{"formula": "Ta3Fe2Si", "sg": "C2/m", "xc": "DFT-r2SCAN", "volume of the unit cell [Å³]": 2256, "number of formula units Z": 26}
{"formula": "C18H12CuS12", "sg": "P-1", "xc": "r2SCAN+D3(BJ)", "volume of the unit cell (43 atoms) [Å³]": 535.6, "volume per atom [Å³]": 12.46}
{"formula": "CaTh4Ge5", "sg": "I4/m", "xc": "DFT-r2SCAN", "volume of the unit cell [Å³]": 566.8, "number of formula units Z": 2}
{"formula": "HfSnSeS3", "sg": "C2/m", "xc": "PBE+D3(BJ)", "volume of the unit cell [Å³]": 553.5, "number of atoms in the cell": 24}
{"formula": "Co3Ga2Al", "sg": "P4/mmm", "xc": "DFT-PBEsol", "volume of the unit cell (Z = 1) [Å³]": 68.28, "volume per atom [Å³]": 11.38}
{"formula": "BaSrAs4F16", "sg": "C2/m", "xc": "rev-vdW-DF2", "volume of the unit cell (44 atoms) [Å³]": 680.5}
{"formula": "TcMn6Ir6", "sg": "P4/mmm", "xc": "DFT-r2SCAN", "volume of the unit cell (26 atoms) [Å³]": 358.5}
{"formula": "BaIr2", "sg": "P4132", "xc": "DFT-r2SCAN", "volume of the unit cell (12 atoms) [Å³]": 306.8}